Computed values

formula	symmetry	method	remark	result	measured
tetragonal Cu2AuSbS4	#121	r²SCAN	has imaginary modes	most imaginary phonon frequency -21 cm-1	-
orthorhombic Ga2ThBr6	#58	r²SCAN+rVV10	has imaginary modes	most imaginary phonon frequency -17 cm-1; highest phonon frequency 201 cm-1; highest longitudinal phonon frequency at gamma 201 cm-1	-
trigonal Ba3U2VS9	#164	r²SCAN+rVV10	has imaginary modes	most imaginary phonon frequency -83 cm-1; highest phonon frequency 430 cm-1; highest longitudinal phonon frequency at gamma 430 cm-1	-
hexagonal yttrium trihydride	#165	r²SCAN	has imaginary modes	most imaginary phonon frequency -183 cm-1	-
La3As2O7Br	P42/mnm	r²SCAN	has imaginary modes	most imaginary phonon frequency -45 cm-1; highest phonon frequency 791 cm-1	-
trigonal BaAg2(CO3)2	#147	r²SCAN+rVV10	has imaginary modes	most imaginary phonon frequency -34 cm-1; highest phonon frequency 1490 cm-1; highest longitudinal phonon frequency at gamma 1490 cm-1	-
hexagonal ScGaS2	#194	r²SCAN	has imaginary modes	most imaginary phonon frequency -57 cm-1; highest phonon frequency 368 cm-1; highest longitudinal phonon frequency at gamma 368 cm-1	-
SrAl(PO4)2	P-3m1	r²SCAN	has imaginary modes	most imaginary phonon frequency -51 cm-1	-
Ba2MnTiS6	R-3m	r²SCAN	has imaginary modes	most imaginary phonon frequency -38 cm-1	-
hexagonal KCoP3O9	#188	r²SCAN+U	has imaginary modes	most imaginary phonon frequency -38 cm-1; highest phonon frequency 1346 cm-1	-
K2TlPuO6	Fm-3m	r²SCAN	has imaginary modes	most imaginary phonon frequency -23 cm-1; highest phonon frequency 725 cm-1	-
face-centered cubic lanthanum	-	r²SCAN	has imaginary modes	most imaginary phonon frequency -25 cm-1; highest phonon frequency 79 cm-1	-
orthorhombic La2GeNbN5	#36	r²SCAN	has imaginary modes	most imaginary phonon frequency -73 cm-1; highest phonon frequency 829 cm-1; highest longitudinal phonon frequency at gamma 828 cm-1	-
BaZnBiF	P4/nmm	r²SCAN+rVV10	has imaginary modes	most imaginary phonon frequency -23 cm-1	-
orthorhombic K2PO2N	#63	r²SCAN	has imaginary modes	most imaginary phonon frequency -91 cm-1; highest phonon frequency 1314 cm-1; highest longitudinal phonon frequency at gamma 1314 cm-1	-
Ga2S3	R-3m	r²SCAN+rVV10	has imaginary modes	most imaginary phonon frequency -175 cm-1; highest phonon frequency 360 cm-1; highest longitudinal phonon frequency at gamma 351 cm-1	Ga2S3 (γ, F-43m): zone-centre LO phonon = 10.8 THz (298 K, infrared reflectivity)